Computed values

| Crystal | Space group | Functional | Unit cell volume [Å³] | Number of formula units Z | Volume per atom [Å³] |
|---|---|---|---|---|---|
| AuO | P2₁/c, no. 14 | r2SCAN meta-GGA | 118.0 | 4 | 14.75 |